DFT results

With PBE, we obtain for γ′-NbCo3 a unit cell volume (4 atoms) of 47.82 Å³ and a volume per atom of 11.95 Å³. Calculations on VMn3 in Pm-3m with WC yield a unit cell volume of 44.38 Å³ and a number of atoms in the cell of 4. Calculations on Ba in Im-3m with PBEsol yield a volume of the conventional unit cell (2 atoms) of 117.1 Å³. With r2SCAN, we obtain for Eu2InC in Cmcm a conventional cell volume of 387.0 Å³, a number of formula units Z of 4 and a volume per atom of 24.19 Å³. With r²SCAN+D4, we obtain for (C4N2Cl4)(Cl2) in C2/m a volume of the conventional unit cell (24 atoms) of 526.3 Å³. Calculations on Sc2Ge3Te in Cmcm with r2SCAN yield a cell volume V (24 atoms) of 488.2 Å³. With rev-vdW-DF2, we obtain for Pb2HgS2Cl2 in C2/m a cell volume V (14 atoms) of 401.3 Å³. Calculations on TlCl in Fm-3m with PBE yield a volume of the unit cell (8 atoms) of 278.3 Å³. Calculations on SrEr2O4 in Pnma with r2SCAN yield a conventional cell volume of 397.3 Å³, a number of atoms in the cell of 28 and a volume per atom of 14.19 Å³. Calculations on ZnTaNbO6 in Pbcn with r2SCAN yield a unit cell volume (Z = 4) of 408.2 Å³. With RPBE, we obtain for rock-salt EuTe in Fm-3m a unit cell volume of 295.1 Å³ and a number of formula units Z of 4. With PBE+D3(BJ), we obtain for W2Re2Se7Te in P3m1 a volume of the conventional unit cell of 242.4 Å³ and a number of formula units Z of 1. Calculations on HgSeS3 in P31 with r2SCAN yield a unit cell volume (Z = 3) of 385.4 Å³. With mBEEF, we obtain for Cu3Ag in I4/mmm a cell volume V of 103.5 Å³, a number of atoms in the cell of 8 and a volume per atom of 12.93 Å³. Calculations on B1 HfN with PBEsol yield a cell volume V of 91.23 Å³, a number of formula units Z of 4 and a volume per atom of 11.40 Å³. With r2SCAN, we obtain for Mn5Si3O12 in C2/c a conventional cell volume (160 atoms) of 1651 Å³. With r²SCAN+U, we obtain for Rb4PuO5 in I4 a cell volume V (Z = 2) of 417.8 Å³. Calculations on Ru4Pt2Ga7 in I4/mmm with r2SCAN yield a conventional cell volume (26 atoms) of 362.4 Å³. With r²SCAN+rVV10, we obtain for C6H6O4 in P21/m a volume of the conventional unit cell (32 atoms) of 283.8 Å³ and a volume per atom of 8.870 Å³. With r²SCAN+D3(BJ), we obtain for NbW3S8 in Cm a unit cell volume (Z = 2) of 433.9 Å³. Calculations on LaTe3 in Cmcm with r²SCAN+rVV10 yield a cell volume V (16 atoms) of 517.4 Å³ and a volume per atom of 32.34 Å³. Calculations on MgB2S4 in I4/m with MACE-MPA-0 (machine-learned potential) yield a volume of the unit cell of 246.7 Å³ and a number of atoms in the cell of 14. With PBEsol, we obtain for Al6GaP3As4 in R3m a cell volume V (hexagonal axes) of 915.8 Å³ and a number of atoms in the cell of 42. With MACE-MPA-0 (machine-learned potential), we obtain for Sr4PbTe3Se2 in Cm a conventional cell volume (Z = 2) of 696.9 Å³. With GFN1-xTB (tight binding), we obtain for Al4P3As in Cm a cell volume of 342.9 Å³ and a number of formula units Z of 2. With r²SCAN+U, we obtain for MnFe2O4 in P-1 a cell volume V (14 atoms) of 152.2 Å³. With MACE-MPA-0+D3(BJ) (machine-learned potential), we obtain for Cd2AlIn3Se8 in R-3m a unit cell volume (hexagonal axes) of 1067 Å³ and a number of formula units Z of 3. With LDA, we obtain for BiTeCl in P63mc a cell volume V (6 atoms) of 184.2 Å³. With BEEF-vdW, we obtain for Ru2Al3 in I4/mmm a unit cell volume of 138.5 Å³, a number of atoms in the cell of 10 and a volume per atom of 13.85 Å³. Calculations on Ba2PbNb2O8 in R-3m with HSE06 yield a unit-cell volume (hexagonal axes, Z = 3) of 668.4 Å³. Calculations on Pb2MgSn2S5 in R-3m with HISS yield a conventional cell volume (hexagonal axes) of 716.9 Å³ and a number of atoms in the cell of 30. Calculations on AsSbSeTe2 in R3m with PBE+D3(BJ) yield a unit-cell volume (hexagonal axes, 15 atoms) of 412.3 Å³.